fluorite-type PtSn2 (Fm-3m), Zr substituting for Sn, 1 in 16; HSE06 hybrid DFT (remark: doubtful); energy of substitution -1.5 eV
chalcopyrite-type zinc germanium diphosphide; vdW-DF-cx; E_form -0.2 eV per atom; vs expt.: formation enthalpy = -96.7 kJ/mol
C18H18N4NiO6 (#2); r2SCAN+rVV10; E_VBM − E_VBM(opposite spin) 0.19 eV; width of the fully spin-polarized energy window above the CBM 0.01 eV
Ba4FeRe2O12 (#12); HSE06 hybrid DFT; calculated Eg 1.2 eV
BaSrPdPtH8 (#8); r2SCAN meta-GGA; mean Ba–neighbor distance (12 nearest neighbors) 2.848 angstrom; mean Sr–neighbor distance (12 nearest neighbors) 2.727 angstrom
potassium orthostannate (#2), vanadium-for-tin substitution, under the most favorable growth conditions for the defect; r2SCAN with HSE06 band edges (remark: further charges may be stable; Its formation energy is below zero at every Fermi level, so either the crystal takes up this defect in bulk, or a competing phase that would limit it isn't listed); formation energy E_f of the defect with charge +1 for a Fermi level at the top of the valence band -3.35 eV; formation energy E_f of the defect with charge 0 for a Fermi level at the top of the valence band -0.34 eV
CaCoF4 (#140); r2SCAN+U; largest spin magnetic moment in an atom-centered sphere 2.63 μB; splitting between spin-up and spin-down bands averaged over the top 1 eV of filled states 0.043 eV; mean spin splitting ⟨ΔEs⟩ of the empty bands (lowest 1 eV) 0.023 eV; energy by which the best altermagnetic configuration is favored over the best non-altermagnetic one -0.1 meV per magnetic atom
LaAg2Sn (#194); r2SCAN meta-GGA; density of states at the Fermi level 0.81 per eV per atom